DFT results

[HSE06] Cu4MnHgGe2Te8 in Amm2 (remark: another spin order may be lower): magnetic moment = 5.00 μB/formula unit
[PBEsol] Ti4Ag3Au3 in Cmmm (remark: another spin order may be lower): magnetic moment = 2.26 μB/formula unit